Calculated properties

According to r2SCAN+rVV10, monoclinic KDy(C2O4)(SO4)·H2O (P2_1/c, #14) has a bulk modulus of 57 GPa.
At the r2SCAN level, cubic Nb6AuIn (Pm-3, #200) shows a bulk modulus of 178 GPa.
According to r2SCAN+rVV10, C6H8Cl2N4S2 (P21/c) has a bulk modulus of 18 GPa.
At the r2SCAN level, MnOs3 (Pmmm) shows a bulk modulus of 318 GPa.
At the r2SCAN level, tetragonal Sc3Rh2Zn (P4/mmm, #123) shows a bulk modulus of 118 GPa.
At the PBEsol level, tetragonal ordered Rb0.5Na0.5LiTe (P4mm, #99) shows a bulk modulus of 18 GPa.
At the r2SCAN level, monoclinic SrAu2(SO4)4 (C2/c, #15) shows a bulk modulus of 24 GPa.
At the r2SCAN level, cubic Nb3Ru (Pm-3n, #223) shows a bulk modulus of 219 GPa.
According to PET-MAD-S 1.6 (machine-learned potential), rhombohedral In2PbBr6 (R3, #146) has a bulk modulus of 11 GPa.
At the r2SCAN+U level, orthorhombic MnFeO(BO3) (Pnma, #62) shows a bulk modulus of 151 GPa.
At the r2SCAN level, rock-salt neodymium monophosphide shows a bulk modulus of 82 GPa.
According to r2SCAN, rhombohedral Zr2PtAl3 (R-3m, #166) has a bulk modulus of 146 GPa.